Calculated properties

| Formula | Symmetry | Case | Functional | 100 × F_cubic/F_harmonic at classical thermal displacements | Percentage of the inverse lifetime of heat-carrying phonons due to four-phonon collisions | Percentage of lattice thermal conductivity from wave-like tunnelling |
|---|---|---|---|---|---|---|
| TaSbO5 | C2/c, no. 15 | T/K = 300 | DFT-r2SCAN | 12 | 19 | 16 |
| CoInGaO4 | Imma | at 300 K | r2SCAN+U | 17 | 5 | 2 |
| MnP2O7 | P21, no. 4 | T/K = 600 | r2SCAN+U | 18 | 28 | 24 |
| Er2Si2O7 (erbium disilicate) | C2/m, no. 12 | T/K = 300 | DFT-r2SCAN | 13 | 12 | 3 |
| BaFe2(P2O7)2 | C2/c, no. 15 | T/K = 600 | r2SCAN+U | 18 | 24 | 62 |
| InAl2CrS6 | C2/c, no. 15 | T/K = 600 | DFT-r2SCAN | 25 | 15 | 17 |
| LaNiSb | F-43m | at 300 K | DFT-r2SCAN | 15 | 23 | 12 |
| Mg6PdO8 | Fm-3m, no. 225 | T/K = 300 | DFT-r2SCAN | 14 | 4 | 4 |
| LaAu3Sc4O12 | Im-3, no. 204 | T/K = 600 | DFT-r2SCAN | 21 | 8 | 9 |
| Ca3Ta2O8 | I41/a, no. 88 | T/K = 600 | DFT-r2SCAN | 21 | 12 | 60 |
| NaSr3Gd(PO4)3F | P-3, no. 147 | T/K = 600 | DFT-r2SCAN | 19 | 21 | 56 |
| Y2WO6 (yttrium oxytungstate) | P2/c, no. 13 | T/K = 600 | DFT-r2SCAN | 19 | 6 | 28 |